Calculated properties

compound  space group  functional  result
GeSc₂SeTe₃  Imm2, #44  r2SCAN  volume of the unit cell (14 atoms) 393.0 Å³; volume per atom 28.07 Å³
AlRe₂Y₂Sb  Amm2, #38  r2SCAN  volume of the unit cell (Z = 2) 252.3 Å³
Ce₃Ba₄O₁₀  I4/mmm, #139  r2SCAN  unit cell volume 616.4 Å³; number of atoms in the cell 34; volume per atom 18.13 Å³
Nb₃S  Pm3̄n, #223  PBEsol  cell volume V (8 atoms) 124.8 Å³; volume per atom 15.60 Å³
Co₇Ta  Fm3̄m, #225  OFR2  cell volume V (Z = 4) 358.0 Å³
YAgTe2  P-3m1  PET-OMAD-S+D3(BJ) (machine-learned potential)  unit cell volume (4 atoms) 104.1 Å³; volume per atom 26.02 Å³
Bi₃Sr₈SbO₂  Amm2, #38  r2SCAN  unit cell volume (28 atoms) 886.3 Å³
PrGaC  C2/m  r2SCAN  cell volume (12 atoms) 235.8 Å³
NbNi2Al8  Immm  HSE06  volume of the conventional unit cell (22 atoms) 325.5 Å³; volume per atom 14.80 Å³
InCdCsTe₃  C2/c, #15  PBE  cell volume V (Z = 16) 4087 Å³; volume per atom 42.57 Å³
TaMnSr₄O₈  Cmmm, #65  r²SCAN+U  unit cell volume 397.3 Å³; number of formula units Z 2; volume per atom 14.19 Å³
SnGeAs₄Te₈  C2/m, #12  rev-vdW-DF2  unit cell volume 797.7 Å³; number of atoms in the cell 28; volume per atom 28.49 Å³